BEEF-vdW run on Zr4Ta2C5 [C2/m, no. 12] finished: unit cell volume (Z = 2) = 296.9 Å³